First-principles data

## Cd1 Hg2 Se1 Te2 (space group Cmc2₁, #36)
r²SCAN with spin-orbit coupling results
band gap by r2SCAN with spin-orbit coupling: 0.00 eV